Q: What does r²SCAN give for Y<sub>3</sub>IrAu<sub>2</sub>Zn<sub>3</sub> (P-62m)?
A: The unscreened Drude ħω_p is 3.93 eV, the lowest bare plasma energy over all polarisations is 3.34 eV, the energy of the lowest-lying plasmon is 13.58 eV, the −ε′/ε″ (633 nm) is 0.48, the solar absorptivity of the opaque material is 37 % and the T<sub>vis</sub> of a 10 nm film is 33 %.

Task: estimate the r²SCAN result for Ag<sub>3</sub>In (I4/mmm).
Answer: unscreened Drude ħω_p 8.66 eV, −ε′/ε″ (633 nm) 1.5, solar absorptivity of the opaque material 18 %, T<sub>vis</sub> of a 10 nm film 32 %, bandwidth of hyperbolic dispersion 0.00 eV and interband ε<sub>2</sub> averaged over 800–2500 nm 16

Q: What does r²SCAN give for Mg<sub>3</sub>Ni<sub>2</sub>Rh (P-3m1)?
A: The unscreened Drude ħω_p is 4.79 eV, the lowest bare plasma energy over all polarisations is 4.68 eV, the energy of the lowest-lying plasmon is 14.86 eV, the −ε′/ε″ (633 nm) is 0.80, the solar absorptivity of the opaque material is 36 % and the T<sub>vis</sub> of a 10 nm film is 35 %.

Task: estimate the r²SCAN result for Y<sub>2</sub>Au<sub>3</sub>Zn<sub>4</sub>Al (P-4m2).
Answer: unscreened Drude ħω_p 5.79 eV, lowest bare plasma energy over all polarisations 4.39 eV, energy of the lowest-lying plasmon 12.91 eV, −ε′/ε″ (633 nm) 1.1, solar absorptivity of the opaque material 30 % and T<sub>vis</sub> of a 10 nm film 43 %

Q: What does r²SCAN give for Sc6MgIn (P4/mmm)?
A: The unscreened Drude ħω_p is 2.67 eV, the lowest bare plasma energy over all polarisations is 2.36 eV, the energy of the lowest-lying plasmon is 12.63 eV, the −ε′/ε″ (633 nm) is 0.43, the solar absorptivity of the opaque material is 43 % and the T<sub>vis</sub> of a 10 nm film is 42 %.

Q: What does r²SCAN give for Sr3Au4Al7 (C2/m)?
A: The unscreened Drude ħω_p is 3.72 eV, the lowest bare plasma energy over all polarisations is 2.41 eV, the energy of the lowest-lying plasmon is 13.14 eV, the −ε′/ε″ (633 nm) is 0.43, the solar absorptivity of the opaque material is 33 % and the T<sub>vis</sub> of a 10 nm film is 23 %.

Task: estimate the r²SCAN result for Sc<sub>3</sub>Pd<sub>2</sub>Al<sub>7</sub> (R-3m).
Answer: unscreened Drude ħω_p 4.14 eV, lowest bare plasma energy over all polarisations 3.03 eV, energy of the lowest-lying plasmon 15.44 eV, solar absorptivity of the opaque material 43 %, T<sub>vis</sub> of a 10 nm film 23 % and bandwidth of hyperbolic dispersion 0.00 eV

Task: estimate the r²SCAN result for CoNi<sub>3</sub>Al<sub>4</sub> (P4/mmm).
Answer: unscreened Drude ħω_p 5.61 eV, lowest bare plasma energy over all polarisations 3.75 eV, energy of the lowest-lying plasmon 18.33 eV, −ε′/ε″ (633 nm) 0.12, solar absorptivity of the opaque material 40 % and T<sub>vis</sub> of a 10 nm film 45 %

Q: What does r²SCAN give for Y2AgAl3 (Fmmm)?
A: The unscreened Drude ħω_p is 3.78 eV, the lowest bare plasma energy over all polarisations is 3.56 eV, the energy of the lowest-lying plasmon is 13.39 eV, the −ε′/ε″ (633 nm) is 0.22, the solar absorptivity of the opaque material is 45 % and the T<sub>vis</sub> of a 10 nm film is 39 %.

Task: estimate the r²SCAN result for Zr3Ni2 (P4/mbm).
Answer: unscreened Drude ħω_p 2.97 eV, lowest bare plasma energy over all polarisations 2.31 eV, energy of the lowest-lying plasmon 15.50 eV, −ε′/ε″ (633 nm) 0.26, solar absorptivity of the opaque material 37 % and T<sub>vis</sub> of a 10 nm film 23 %

Q: What does r²SCAN give for Ba<sub>2</sub>RhIr (Amm2)?
A: The unscreened Drude ħω_p is 2.88 eV, the lowest bare plasma energy over all polarisations is 2.04 eV, the energy of the lowest-lying plasmon is 9.07 eV, the solar absorptivity of the opaque material is 56 %, the T<sub>vis</sub> of a 10 nm film is 28 % and the bandwidth of hyperbolic dispersion is 0.00 eV.

Q: What does r²SCAN give for YNiAl<sub>2</sub> (Cmmm)?
A: The unscreened Drude ħω_p is 5.14 eV, the lowest bare plasma energy over all polarisations is 2.83 eV, the energy of the lowest-lying plasmon is 14.32 eV, the −ε′/ε″ (633 nm) is 0.36, the solar absorptivity of the opaque material is 40 % and the T<sub>vis</sub> of a 10 nm film is 39 %.

Q: What does r²SCAN give for ScMgAu2Si2 (P-6m2)?
A: The unscreened Drude ħω_p is 4.49 eV, the lowest bare plasma energy over all polarisations is 4.09 eV, the energy of the lowest-lying plasmon is 16.68 eV, the solar absorptivity of the opaque material is 50 %, the T<sub>vis</sub> of a 10 nm film is 23 % and the bandwidth of hyperbolic dispersion is 0.00 eV.

Q: What does r²SCAN give for Y3Ni8Zn (R3m)?
A: The unscreened Drude ħω_p is 2.79 eV, the lowest bare plasma energy over all polarisations is 2.66 eV, the energy of the lowest-lying plasmon is 13.51 eV, the −ε′/ε″ (633 nm) is 0.25, the solar absorptivity of the opaque material is 39 % and the T<sub>vis</sub> of a 10 nm film is 25 %.

Q: What does r²SCAN give for Hf<sub>8</sub>C<sub>4</sub>N<sub>3</sub> (C2/m)?
A: The unscreened Drude ħω_p is 3.77 eV, the lowest bare plasma energy over all polarisations is 3.60 eV, the energy of the lowest-lying plasmon is 21.24 eV, the solar absorptivity of the opaque material is 48 %, the T<sub>vis</sub> of a 10 nm film is 34 % and the bandwidth of hyperbolic dispersion is 0.00 eV.

Task: estimate the r²SCAN result for YCu<sub>2</sub>Sn<sub>2</sub> (C2/m).
Answer: unscreened Drude ħω_p 4.93 eV, lowest bare plasma energy over all polarisations 4.00 eV, energy of the lowest-lying plasmon 13.61 eV, solar absorptivity of the opaque material 43 %, T<sub>vis</sub> of a 10 nm film 21 % and bandwidth of hyperbolic dispersion 0.00 eV

Q: What does r²SCAN give for Au<sub>2</sub>RhIn (P4/mmm)?
A: The unscreened Drude ħω_p is 4.91 eV, the lowest bare plasma energy over all polarisations is 2.72 eV, the −ε′/ε″ (633 nm) is 0.01, the solar absorptivity of the opaque material is 44 %, the T<sub>vis</sub> of a 10 nm film is 31 % and the bandwidth of hyperbolic dispersion is 0.07 eV.

Task: estimate the r²SCAN result for Zr<sub>3</sub>Ge<sub>2</sub> (P4/mbm).
Answer: unscreened Drude ħω_p 3.40 eV, lowest bare plasma energy over all polarisations 3.24 eV, energy of the lowest-lying plasmon 17.88 eV, solar absorptivity of the opaque material 48 %, T<sub>vis</sub> of a 10 nm film 26 % and bandwidth of hyperbolic dispersion 0.00 eV

Q: What does r²SCAN give for ZrFe<sub>4</sub>Rh (F-43m)?
A: The unscreened Drude ħω_p is 3.21 eV, the energy of the lowest-lying plasmon is 9.48 eV, the −ε′/ε″ (633 nm) is 0.24, the solar absorptivity of the opaque material is 38 %, the T<sub>vis</sub> of a 10 nm film is 19 % and the interband ε<sub>2</sub> averaged over 800–2500 nm is 47.

Q: What does r²SCAN give for HoMgSn (I4/mmm)?
A: The unscreened Drude ħω_p is 3.21 eV, the lowest bare plasma energy over all polarisations is 2.18 eV, the energy of the lowest-lying plasmon is 13.73 eV, the solar absorptivity of the opaque material is 50 %, the T<sub>vis</sub> of a 10 nm film is 27 % and the bandwidth of hyperbolic dispersion is 0.00 eV.

Task: estimate the r²SCAN result for Ag6ZnGa2 (C2/m).
Answer: unscreened Drude ħω_p 6.90 eV, lowest bare plasma energy over all polarisations 6.24 eV, −ε′/ε″ (633 nm) 1.4, solar absorptivity of the opaque material 20 %, T<sub>vis</sub> of a 10 nm film 28 % and bandwidth of hyperbolic dispersion 0.00 eV

Q: What does r²SCAN give for IrPd<sub>2</sub>Zn<sub>8</sub> (Immm)?
A: The unscreened Drude ħω_p is 5.55 eV, the lowest bare plasma energy over all polarisations is 4.54 eV, the energy of the lowest-lying plasmon is 13.68 eV, the −ε′/ε″ (633 nm) is 0.21, the solar absorptivity of the opaque material is 38 % and the T<sub>vis</sub> of a 10 nm film is 28 %.

Q: What does r²SCAN give for Sr<sub>2</sub>Pt<sub>3</sub>Ge<sub>5</sub> (Ibam)?
A: The unscreened Drude ħω_p is 3.39 eV, the lowest bare plasma energy over all polarisations is 3.15 eV, the energy of the lowest-lying plasmon is 13.74 eV, the −ε′/ε″ (633 nm) is 0.20, the solar absorptivity of the opaque material is 42 % and the T<sub>vis</sub> of a 10 nm film is 31 %.

Task: estimate the r²SCAN result for LaAu<sub>3</sub>Ga<sub>7</sub> (R-3c).
Answer: unscreened Drude ħω_p 3.43 eV, lowest bare plasma energy over all polarisations 2.14 eV, energy of the lowest-lying plasmon 14.10 eV, −ε′/ε″ (633 nm) 0.21, solar absorptivity of the opaque material 34 % and T<sub>vis</sub> of a 10 nm film 14 %

Q: What does r²SCAN give for TiPd<sub>9</sub>Zn<sub>2</sub> (P4/mmm)?
A: The unscreened Drude ħω_p is 4.32 eV, the lowest bare plasma energy over all polarisations is 3.17 eV, the −ε′/ε″ (633 nm) is 0.24, the solar absorptivity of the opaque material is 35 %, the T<sub>vis</sub> of a 10 nm film is 15 % and the bandwidth of hyperbolic dispersion is 0.00 eV.

Q: What does r²SCAN give for NbMn3B2 (P6/mmm)?
A: The unscreened Drude ħω_p is 4.25 eV, the lowest bare plasma energy over all polarisations is 3.30 eV, the energy of the lowest-lying plasmon is 15.63 eV, the −ε′/ε″ (633 nm) is 0.04, the solar absorptivity of the opaque material is 42 % and the T<sub>vis</sub> of a 10 nm film is 22 %.

Task: estimate the r²SCAN result for YPtCuSi2 (I-4m2).
Answer: unscreened Drude ħω_p 5.26 eV, lowest bare plasma energy over all polarisations 4.80 eV, energy of the lowest-lying plasmon 16.49 eV, −ε′/ε″ (633 nm) 0.04, solar absorptivity of the opaque material 44 % and T<sub>vis</sub> of a 10 nm film 35 %

Q: What does r²SCAN give for NiTeSe<sub>3</sub> (C2/m)?
A: The unscreened Drude ħω_p is 2.51 eV, the lowest bare plasma energy over all polarisations is 2.17 eV, the energy of the lowest-lying plasmon is 19.21 eV, the −ε′/ε″ (633 nm) is 0.05, the solar absorptivity of the opaque material is 43 % and the T<sub>vis</sub> of a 10 nm film is 25 %.

Task: estimate the r²SCAN result for Sr<sub>2</sub>PdIn<sub>2</sub> (C2/m).
Answer: unscreened Drude ħω_p 3.34 eV, lowest bare plasma energy over all polarisations 1.83 eV, energy of the lowest-lying plasmon 10.39 eV, −ε′/ε″ (633 nm) 0.58, solar absorptivity of the opaque material 37 % and T<sub>vis</sub> of a 10 nm film 38 %

Task: estimate the r²SCAN result for CoAl6Si2 (P-62m).
Answer: unscreened Drude ħω_p 5.13 eV, lowest bare plasma energy over all polarisations 3.94 eV, energy of the lowest-lying plasmon 17.67 eV, solar absorptivity of the opaque material 36 %, T<sub>vis</sub> of a 10 nm film 9 % and bandwidth of hyperbolic dispersion 0.00 eV

Q: What does r²SCAN give for Nb12IrAu3 (Pmmm)?
A: The unscreened Drude ħω_p is 2.69 eV, the lowest bare plasma energy over all polarisations is 2.60 eV, the energy of the lowest-lying plasmon is 15.24 eV, the −ε′/ε″ (633 nm) is 0.22, the solar absorptivity of the opaque material is 32 % and the T<sub>vis</sub> of a 10 nm film is 12 %.

Task: estimate the r²SCAN+rVV10 result for Ag<sub>3</sub>Te<sub>2</sub>S (Cmcm).
Answer: unscreened Drude ħω_p 2.75 eV, lowest bare plasma energy over all polarisations 1.15 eV, energy of the lowest-lying plasmon 1.77 eV, energy width of the transparent range above the plasmon 0.00 eV and solar absorptivity of the opaque material 64 %